## La2Mo2N5 in P4/mmm
r2SCAN results
crystal density: 7.34 g/cm3
cohesive energy per atom: 5.94 eV/atom
density of states at the Fermi level: 0.239 per eV per atom

## W3Re4Ir in P-6m2
r2SCAN results
crystal density: 20.49 g/cm3
cohesive energy per atom: 7.56 eV/atom
density of states at the Fermi level: 0.93 per eV per atom

## LaCo2Cu2Ag in Cmmm
r2SCAN results
crystal density: 8.40 g/cm3
cohesive energy per atom: 4.01 eV/atom
density of states at the Fermi level: 0.438 per eV per atom

## melt-quenched amorphous GeAsS (atomic ratio Ge:As:S = 19:49:32)
r²SCAN+rVV10 results
remark: a learned potential made the glass
volumetric mass density: 3.94 g/cm3

## fcc silver
r²SCAN+rVV10 results
crystal density: 10.58 g/cm3
decomposition energy (negative if stable): 2 meV/atom
cohesive energy per atom: 3.17 eV/atom
density of states at the Fermi level: 0.25 per eV per atom
experiment: density 10.5 g/cm³ (cubic close-packed), cohesive energy 2.95 eV per atom (0 K)

## Ge2As2S5 in P-3m1
r²SCAN+rVV10 results
crystal density: 4.22 g/cm3
decomposition energy (negative if stable): 184 meV/atom
cohesive energy per atom: 3.41 eV/atom

## NaAlSiTeSe2S in P1
r²SCAN+rVV10 results
crystal density: 3.46 g/cm3

## Bi3GaS6 in Cmc21
r²SCAN+rVV10 results
crystal density: 6.05 g/cm3
decomposition energy (negative if stable): 34 meV/atom
cohesive energy per atom: 3.42 eV/atom